DFT results

Within r2SCAN+rVV10, Cu2InBSe4 (space group I-4) is found to have a unit cell volume of 325.3 Å³ and a number of formula units Z of 2. SiSn (space group Imm2) was studied in DFT-PBE, where its unit cell volume (12 atoms) equals 333.3 Å³ and its volume per atom equals 27.78 Å³. Within PBE+D3(BJ), Sn₂CO₂ (space group I4̄m2) is found to have a unit cell volume (Z = 2) of 145.6 Å³. CF-type monocalcium aluminate was studied in DFT (r2SCAN), where its unit cell volume (28 atoms) equals 263.2 Å³ and its volume per atom equals 9.400 Å³. TaS₂ (tantalum(IV) sulfide) (space group Pnnm) was studied in DFT-PBEsol, where its unit cell volume equals 114.0 Å³, its number of formula units Z equals 2 and its volume per atom equals 19.00 Å³. Within PET-MAD-S 1.6 (machine-learned potential), Ga₄PAs₃ (space group R3m) is found to have a unit cell volume (hexagonal axes, 24 atoms) of 531.3 Å³ and a volume per atom of 22.14 Å³. the Mg-La-Sn compound MgLaSn (space group P6₃/mmc) was studied in r2SCAN+SOC, where its unit cell volume (6 atoms) equals 167.2 Å³. Within r2SCAN+rVV10, Sb₃TeI₇ (space group P3m1) is found to have a unit cell volume (11 atoms) of 435.3 Å³.